Within DFT-HSE06, Na$_{2}$PbCd$_{3}$O$_{6}$ (sodium lead cadmium oxide) (P3$_{1}$12) is found to have a unit cell volume of 469.1 Å³, a number of atoms in the cell of 36 and a volume per atom of 13.03 Å³.

Within DFT (LDA), Mo2S2SeTe (P3m1) is found to have a unit cell volume of 116.6 Å³ and a number of atoms in the cell of 6.

Within PET-OMat-S (machine-learned potential), B1 In1 P1 Sb1 (Pmm2) is found to have a unit cell volume of 171.6 Å³ and a number of formula units Z of 2.

WAl2 (P6422) was studied in SG4, where its unit cell volume (9 atoms) equals 136.2 Å³.